First-principles data

Crystal	Symmetry	Method	Result
IrCoMn6	Cmmm	DFT-r2SCAN	volume 13.6 Å³/atom
TiSnBr6	Fm-3m	DFT-HSE06	onset of strong absorption (10 per μm) 2.725 eV; reflectance at 589 nm 21.65 %; refractive index at 589 nm 2.740; extinction coefficient at 589 nm 0.002; refractive index at 193 nm 1.056; extinction coefficient at 193 nm 0.748